DFT results

At the r²SCAN level, In3Ta4Zr2C3 in C2/c shows a ρ × λ (worst axis) of 45.1 ×10⁻¹⁶ Ω m².

According to PBEsol, Rh2NiTb2 in Cmce has a modulus of rigidity (G) of 36 GPa and a tensile modulus of 98 GPa.

According to HSE06, PdPtFe6 in Cm (remark: doubtful: it includes the strain energy of another functional's geometry) has a total energy with respect to the P4/mmm-ordered phase of 2.988 meV per atom.

According to rVV10, a (0001) film of RhPd (about 9 Å thick ({0001} on the underlying hexagonal axes), with Au for the outermost Pd) has an average DOS within approximately ±0.2 eV of the Fermi level of 1.222 states/eV per atom.

According to PBEsol, V3Ta3C in Fd-3m has a volume per atom of 13.9 Å3/atom.

According to HSE06 with spin–orbit coupling, hole transport in Hg3Te2Br2 in I213 has a Seebeck coefficient S at T = 600 K and doping concentration 1e+18 cm⁻³ of 793 μV K⁻¹, a Seebeck coefficient S at T = 600 K and doping concentration 1e+19 cm⁻³ of 594 μV K⁻¹, a Seebeck coefficient S at T = 600 K and doping concentration 1e+20 cm⁻³ of 396 μV K⁻¹ and a Seebeck coefficient S at T = 600 K and doping concentration 1e+21 cm⁻³ of 200 μV K⁻¹.

According to r2SCAN+rVV10, C12H16N2O5 in P-1 has an electron effective mass of 3.10 m_e.

At the PBEsol level, Co6Ta7 in R-3m (+3% uniaxial strain along [0001], other dimensions held) shows an average DOS within approximately ±0.4 eV of the Fermi level of 1.147 states/eV per atom, a strain energy of 15.82 meV per atom and a uniaxial stress (tension positive) of 11.83 GPa.

According to r²SCAN, the (010) surface of NaNpO5C in Pmn21 (NaO2 termination above O, from the bulk band edges) has a surface ionization energy of 4.11 eV.

At the r2SCAN+rVV10 level, amorphous Se-Ge-Ga (23 at.% Ge and 17 at.% Ga, balance Se) (remark: a learned potential made the glass) shows a dens. of 4.61 g/cm^3.

At the BEEF-vdW level, Ti3Co5 in Cmmm shows an average DOS within approximately ±0.2 eV of the Fermi level of 0.619 states/eV per atom, a spin polarization P close to the Fermi level of -18.30 % and a largest on-site spin moment of 0.548 Bohr magnetons.

At the revTPSS level, CsCl-type CsBr in Pm-3m shows a theoretical Eg^dir of 4.78 eV. Measurements on it find a band gap of 7.3 eV.